Task: estimate the GGA-PBEsol result for TaTi (space group No. 164).
Answer: unit cell volume 69.53 Å³ and number of formula units Z 2